First-principles data

r²SCAN+rVV10 gives Sr2IrC (Immm) a bulk modulus of 40 GPa. r²SCAN+rVV10 predicts that KBa4Sb3O (I4/mcm, no. 140) has an absolute value of eQV_zz/h at the barium nucleus of 45.5 MHz, a position of the highest-frequency peak in the barium NQR spectrum of 26.2 MHz, a V_zz(O) of -0.29 ×10²¹ V/m², an electric field gradient asymmetry η at the oxygen nucleus of 0.00, an absolute value of eQV_zz/h at the oxygen nucleus of 0.177 MHz and a position of the highest-frequency peak in the oxygen NQR spectrum of 0.053 MHz.